Simulation summary

| compound | space group | system | functional | result |
|---|---|---|---|---|
| InGaAlSb3 | Imm2 | -1% uniaxial strain along [001] | GGA-PBEsol | lowest zone-centre optic mode frequency (negative when imaginary) 40.96 cm-1 |
| HfTiC$_{2}$ | P4/nmm | - | MACE-MPA-0 (machine-learned potential) | lowest zone-centre optic mode frequency (negative when imaginary) 125.8 cm-1 |
| alpha-Ti | P63/mmc | -2.4% biaxial strain in the (0001) plane, other dimensions held | SevenNet-l3i5 (machine-learned potential) | lowest zone-centre optic mode frequency (negative when imaginary) 88.64 cm-1 |
| fluorite-type cobalt disilicide | - | - | PET-MAD-S 1.6 (machine-learned potential) | lowest zone-centre optic mode frequency (negative when imaginary) 302.1 cm-1 |
| Si2P2O | Cmc21 | - | GGA-PBEsol | lowest zone-centre optic mode frequency (negative when imaginary) 95.27 cm-1; direction-averaged optical dielectric constant 7.970; Tr(κ$_{L}$)/3 at 300 K 23.83 W/m-K; orientation-averaged phonon thermal conductivity at 300 K for isotopically pure material 23.99 W/m-K; orientationally averaged refractive index in the long-wavelength limit 2.823 |
| CdSiN2 | P3m1 | - | optB88-vdW | lowest zone-centre optic mode frequency (negative when imaginary) 121.2 cm-1 |
| zinc-blende aluminum arsenide | - | under biaxial strain of +1.5% in the (110) plane | GFN1-xTB (tight binding) | lowest zone-centre optic mode frequency (negative when imaginary) 321.1 cm-1 |
| LiC | Immm | under an applied pressure of 4 GPa | GGA-PBEsol | lowest zone-centre optic mode frequency (negative when imaginary) 306.2 cm-1 |